r2SCAN meta-GGA predicts that Cu3Pd12Fe in #123 has a mean atomic volume of 14.2 Å³ per atom.

PBEsol + SOC predicts that Sc3Sb2Te in #71 has a ρa(300 K) of 21 μΩ·cm, a ρb(300 K) of 20 μΩ·cm and a resistivity ρc at T = 300 K of 21 μΩ·cm.

r2SCANh gives TcTa7LaSr15O24N8 in #1 a mean atomic volume of 14.6 Å³ per atom.

DFT (PBEsol) gives SnHf2Ba3O9 in #164 a bulk modulus K of 164 GPa.